Calculated properties

With DFT-r2SCAN, we obtain for La2Pd3GeSi4 (P-4m2) a plasma frequency of 3.99 eV, a square root of the mean-square Fermi velocity of 5.85 ×10⁵ m/s, a ρ·λ of 19.5 ×10⁻¹⁶ Ω m², an ω_p,min of 2.51 eV, a maximum plasma energy ħω_p of 4.55 eV and a resistivity × MFP along the best axis of 15.4 ×10⁻¹⁶ Ω m².
With r2SCAN+rVV10, we obtain for CuPdTe4 (P2/m) a plasma frequency of 4.52 eV, a square root of the mean-square Fermi velocity of 6.11 ×10⁵ m/s, a ρ·λ of 15.8 ×10⁻¹⁶ Ω m², an ω_p,min of 2.91 eV, a maximum plasma energy ħω_p of 6.20 eV and a resistivity × MFP along the best axis of 9.23 ×10⁻¹⁶ Ω m².
Calculations on Hf3Ni (Pm-3n) with DFT-r2SCAN yield a plasma frequency of 4.14 eV, a square root of the mean-square Fermi velocity of 3.09 ×10⁵ m/s and a ρ·λ of 10.0 ×10⁻¹⁶ Ω m².
Calculations on Dy2B4C (Immm) with DFT-r2SCAN yield a plasma frequency of 4.48 eV, a square root of the mean-square Fermi velocity of 6.43 ×10⁵ m/s, a ρ·λ of 17.1 ×10⁻¹⁶ Ω m², an ω_p,min of 3.75 eV, a maximum plasma energy ħω_p of 4.98 eV and a resistivity × MFP along the best axis of 13.8 ×10⁻¹⁶ Ω m².